Calculated properties

1. calcium zinc oxide (CaZnO2) (Cm): GGA-PBE unit cell volume 231.7 Å³, number of atoms in the cell 16
2. V6MnCo intermetallic (Amm2): GGA-PBEsol unit cell volume (Z = 6) 576.5 Å³
3. vanadium ruthenium tantalum oxide (VRuTaO6) (P4_2nm): r²SCAN (remark: doubtful) unit cell volume 193.1 Å³, number of atoms in the cell 18
4. carbon disulphide (P4_2/mnm): HSE06+D3 unit cell volume (Z = 2) 186.1 Å³, volume per atom 31.01 Å³
5. strontium lead oxide (Sr3Pb5O8) (Cm): r²SCAN unit cell volume (Z = 2) 580.9 Å³, volume per atom 18.15 Å³
6. TiCoNiGa intermetallic (F-43m): r²SCAN unit cell volume (Z = 4) 199.7 Å³
7. Rb2SnO3 (Cmc21): optB86b-vdW unit cell volume (Z = 4) 459.4 Å³
8. RbLiGa2S4 (I-4): HSE06 unit cell volume 384.5 Å³, number of atoms in the cell 16, volume per atom 24.03 Å³
9. La3NiAl5 intermetallic (P-62m): SCAN unit cell volume 203.7 Å³, number of formula units Z 1, volume per atom 22.63 Å³
10. TiCu3Au2 intermetallic (P6_3/mmc): r²SCAN unit cell volume 174.1 Å³, number of atoms in the cell 12, volume per atom 14.51 Å³
11. Mg2Zn4Se5Te (Cm): r²SCAN unit cell volume (24 atoms) 596.5 Å³, volume per atom 24.85 Å³
12. tantalum silicide (Ta3Si) (Pm-3m): GGA-PBEsol unit cell volume (4 atoms) 65.82 Å³
13. Gd3FeSi3 (C2/m): PBE+U unit cell volume (28 atoms) 571.2 Å³
14. Ti2FeNiIr2Ga2 (P-4m2): r²SCAN unit cell volume 108.2 Å³, number of atoms in the cell 8, volume per atom 13.53 Å³
15. LaIr2Ga2 intermetallic (I4/mmm): GGA-PBEsol unit cell volume 183.5 Å³, number of formula units Z 2
16. Ga5P3NAs (Cm): GGA-PBE unit cell volume 385.0 Å³, number of atoms in the cell 20, volume per atom 19.25 Å³
17. rock-salt manganese monoxide: r2SCAN+U unit cell volume (Z = 4) 87.68 Å³
18. Ge3C (R3m): PET-OMat-S (machine-learned potential) unit cell volume (hexagonal axes, Z = 3) 211.5 Å³
19. Ru3Cu7 intermetallic (Cm): SevenNet-l3i5 (machine-learned potential) unit cell volume (Z = 2) 253.9 Å³, volume per atom 12.70 Å³
20. ruthenium germanide (RuGe) (Pm-3m): GGA-PBE unit cell volume (Z = 1) 27.96 Å³, volume per atom 13.98 Å³
21. scandium osmium carbide (Sc3OsC4) (Immm): r²SCAN unit cell volume 184.5 Å³, number of formula units Z 2, volume per atom 11.53 Å³
22. Sn2Hg3Se2Te3 (C2/m): PET-OMAD-S (machine-learned potential) unit cell volume 531.0 Å³, number of atoms in the cell 20
23. CaPt2Sb2 (P4/nmm): r²SCAN unit cell volume (Z = 2) 227.3 Å³
24. Rh2NiZn3 intermetallic (P-3m1): GGA-PBEsol unit cell volume 151.6 Å³, number of formula units Z 2, volume per atom 12.63 Å³
25. AgCu intermetallic (P3m1): EAM (force field) unit cell volume (Z = 2) 58.23 Å³, volume per atom 14.56 Å³
26. CuAl3 intermetallic (P-3m1): GGA-PBE unit cell volume (4 atoms) 60.60 Å³
27. WMoRu2 (Cmmm): GGA-PBEsol unit cell volume 115.6 Å³, number of atoms in the cell 8
28. Li2V3Se4 (P-3m1): r²SCAN unit cell volume 162.4 Å³, number of formula units Z 1
29. MgSbTe2Br (C2/m): GGA-PBEsol unit cell volume (20 atoms) 611.2 Å³
30. Cs4HFBr2 (P2/m): r²SCAN unit cell volume 305.0 Å³, number of atoms in the cell 8
31. Cu2SiS3 (Imm2): GGA-PBEsol unit cell volume (Z = 2) 205.4 Å³
32. Pt5CuP (P4/mmm): GGA-PBEsol unit cell volume (Z = 1) 102.2 Å³